Calculated properties

r²SCAN+D4 predicts that monoclinic C2 N4 S2 in C2/m, #12 has a crystal density of 1.89 g/cm³ and a decomposition energy (negative if stable) of 384 meV atom⁻¹.
r²SCAN+rVV10 gives orthorhombic Br2 I1 V1 in Ama2, #40 a crystal density of 4.60 g/cm³, an E_coh of 3.32 eV atom⁻¹ and a total DOS at the Fermi energy of 0.127 per eV per atom.
r²SCAN+rVV10 gives Cs2HAsO4·2H2O in P21/c a crystal density of 3.76 g/cm³, a decomposition energy (negative if stable) of -32 meV atom⁻¹ and an E_coh of 3.86 eV atom⁻¹.
r²SCAN+U predicts that tetragonal Mn2 Mo1 O4 in P4122, #91 has a crystal density of 5.22 g/cm³.